Crystal, Space group, Method, Remark, ΔEf [eV per atom]
hexagonal Cu1 Ge1 Zr1, P-62m, LDA, doubtful: it includes the strain energy of another functional's geometry, -0.6